Simulation summary

## orthorhombic TlICl₄ (Imma, orthorhombic)
r²SCAN results
unit cell volume: 907.0 Å³
number of formula units Z: 4

## orthorhombic Au₃SrSb (Cmcm, orthorhombic)
r2SCAN+rVV10 results
unit cell volume: 478.2 Å³
number of formula units Z: 4

## Pd4Si (Cmmm)
vdW-DF results
unit cell volume: 164.7 Å³
number of atoms in the cell: 10

## orthorhombic PbRb₂CsBr₅ (Immm, orthorhombic)
r2SCAN+rVV10 results
volume of the conventional unit cell: 759.2 Å³
number of formula units Z: 2

## orthorhombic Pb₂SeTe (Imma, orthorhombic)
PBEsol results
conventional cell volume: 982.5 Å³
number of formula units Z: 8

## rhombohedral Zn₃HgPb₃S₇ (R3m, rhombohedral)
r²SCAN results
volume of the unit cell (hexagonal axes, 42 atoms): 1101 Å³

## cubic Sn₄CdS₈ (F4̄3m, cubic)
r2SCAN+U results
unit cell volume: 1262 Å³
number of formula units Z: 4
volume per atom: 24.27 Å³

## SrGaAlTe4 (P4/nbm)
PBEsol results
unit cell volume: 443.6 Å³
number of formula units Z: 2

## tetragonal CdMgLi₂As₂ (P4̄m2, tetragonal)
MACE-MPA-0 (machine-learned potential) results
unit cell volume: 123.7 Å³
number of formula units Z: 1

## orthorhombic CaSr₂BaSe₄ (Cmmm, orthorhombic)
LDA results
conventional cell volume (16 atoms): 463.2 Å³

## monoclinic PdGeTe₄ (P2/m, monoclinic)
r2SCAN+rVV10 results
unit-cell volume (Z = 1): 153.6 Å³

## rhombohedral Bi₃Ag₃GeS₈ (R3̄m, rhombohedral)
r²SCAN results
conventional cell volume (hexagonal axes): 1031 Å³
number of formula units Z: 3

## orthorhombic Lu₃BO₆ (Cmc2₁, orthorhombic)
r²SCAN results
volume of the unit cell: 458.4 Å³
number of formula units Z: 4

## LaCl2I (R-3m)
PET-OMAD-S+D3(BJ) (machine-learned potential) results
cell volume (hexagonal axes): 681.2 Å³
number of atoms in the cell: 24

## Rb2SiP2 (Ibam)
MACE-MPA-0 (machine-learned potential) results
unit cell volume: 587.4 Å³
number of atoms in the cell: 20

## trigonal rubidium aluminum molybdate (RbAlMo₂O₈) (P3̄m1, trigonal)
r²SCAN results
cell volume (12 atoms): 200.3 Å³

## orthorhombic Sc₂LuN₃ (Immm, orthorhombic)
WC results
cell volume (12 atoms): 142.2 Å³

## monoclinic BPH (Cm, monoclinic)
r²SCAN results
cell volume V: 681.0 Å³
number of formula units Z: 20

## triclinic BiSb₃P₄Te₄ (P1, triclinic)
r2SCAN+D3(BJ) results
unit cell volume: 379.6 Å³
number of atoms in the cell: 12

## hexagonal cesium vanadium trichloride (CsVCl₃) (P6₃/mmc, hexagonal)
r2SCAN+U results
unit-cell volume (10 atoms): 280.4 Å³

## tetragonal CuNiV₂ (P4/mmm, tetragonal)
PBEsol results
unit cell volume: 47.01 Å³
number of atoms in the cell: 4

## YTaNbGe2 (F222)
r²SCAN results
unit cell volume (Z = 4): 388.8 Å³

## monoclinic Pb₈AgLi₆Cl₂₄ (C2, monoclinic)
HSEsol results
unit cell volume (Z = 4): 4257 Å³

## tetragonal Cd₃NiTi₈ (P4/mmm, tetragonal)
r²SCAN results
conventional cell volume (12 atoms): 207.7 Å³

## tetragonal VZrGe (P4/nmm, tetragonal)
r²SCAN results
volume of the unit cell: 101.1 Å³
number of atoms in the cell: 6

## TaW (Cmmm)
revTPSS results
volume of the unit cell (4 atoms): 65.88 Å³

## cubic BiPb₃ScTh₃ (Pm3̄m, cubic)
r²SCAN results
conventional cell volume: 262.8 Å³
number of formula units Z: 1

## hexagonal RuTi₆Si₂ (P6̄2m, hexagonal)
r²SCAN results
unit cell volume (9 atoms): 140.9 Å³

## cubic ZnPtSi (F4̄3m, cubic)
PET-MAD-S 1.6 (machine-learned potential) results
unit cell volume: 195.9 Å³
number of formula units Z: 4

## tetragonal manganese bismuth (MnBi) (P4/mmm, tetragonal)
r²SCAN results
volume of the conventional unit cell (2 atoms): 46.40 Å³
volume per atom: 23.20 Å³

## monoclinic HfSnSi₂O₈ (Pm, monoclinic)
PBEsol results
volume of the conventional unit cell: 120.2 Å³
number of atoms in the cell: 12

## Zn2AgAl (F-43m)
PBE results
volume of the unit cell (Z = 4): 261.6 Å³